DFT results

- Ca$_3$YIn$_2$ (Pmc2$_1$, No. 26): r2SCAN meta-GGA unit cell volume (12 atoms) 370.8 Å³
- TiH$_3$ (Pnnm, No. 58): r2SCAN meta-GGA unit cell volume 92.00 Å³, number of atoms in the cell 16, volume per atom 5.750 Å³
- TiVO$_4$ (Pnc2, No. 30): DFT (PBEsol) unit cell volume (12 atoms) 118.3 Å³
- TiAg2Al (P4/mmm): HISS unit cell volume (4 atoms) 67.64 Å³
- Tm$_2$B$_{31}$C$_4$ (P$\bar{3}$m1, No. 164): r2SCAN meta-GGA unit cell volume 294.2 Å³, number of formula units Z 1
- Au2CdGeS4 (Pmn21): DFT (PBEsol) unit cell volume (16 atoms) 353.8 Å³
- NaLiTa$_2$O$_6$ (Cmmm, No. 65): DFT (PBEsol) unit cell volume 232.4 Å³, number of formula units Z 2
- γ-tungsten oxide (W$_{18}$O$_{49}$): DFT (PBEsol) unit cell volume 881.7 Å³, number of atoms in the cell 67